First-principles data

Crystal	Symmetry	Theory	Self-trapping energy EST for electrons [eV]	Electron polaron level depth (E_CBM − ε_pol) [eV]	Depth of the self-trapped electron level on Ta [eV]
lanthanum tantalate	C2/c	r2SCAN meta-GGA	0.67	1.71	1.71